First-principles data

We ran r2SCAN+rVV10 with HSE06 band edges on Cl replacing S (ClS) in monoclinic P2 Pt1 S6 (space group C2) (4c position, (x, y, z) = (0.24, -0.0, 0.76), growth chemical potentials minimizing the defect's E$_{form}$) and found that its formation energy (charge +1, Fermi level at VBM) is 0.29 eV, its formation energy (charge 0, Fermi level at VBM) is 1.03 eV and its formation energy (charge -1, Fermi level at VBM) is 2.76 eV. We ran r2SCAN with HSE06 band edges on antisite Sr on the Cu sublattice (SrCu) in tetragonal Cu2 O2 Sr1 (space group I4$_{1}$/amd) (in the growth regime where the defect forms most readily) (remark: further charges may be stable) and found that its formation energy (charge +1, Fermi level at VBM) is 0.44 eV, its formation energy (charge 0, Fermi level at VBM) is 3.28 eV and its formation energy (charge -1, Fermi level at VBM) is 6.08 eV. We ran r2SCAN+rVV10 with HSE06 band edges on Fe replacing Zn (FeZn) in orthorhombic Mo1 O6 Te1 Zn1 (space group P2$_{1}$2$_{1}$2) (in the growth regime where the defect forms most readily) and found that its formation energy (charge +4, Fermi level at VBM) is -2.20 eV, its formation energy (charge +3, Fermi level at VBM) is -2.51 eV, its formation energy (charge +2, Fermi level at VBM) is -2.46 eV, its formation energy (charge +1, Fermi level at VBM) is -2.17 eV and its formation energy (charge 0, Fermi level at VBM) is 0.43 eV. We ran r2SCAN+rVV10 with HSE06 band edges on C replacing Sb (CSb) in zinc-blende AlSb (in the growth regime where the defect forms most readily) and found that its formation energy (charge 0, Fermi level at VBM) is 2.25 eV and its formation energy (charge -1, Fermi level at VBM) is 2.31 eV.